r2SCAN predicts that K3FrI4 (space group No. 65) (remark: without LO-TO splitting) has a maximum zone-center phonon frequency (no LO-TO splitting) of 118 cm⁻¹.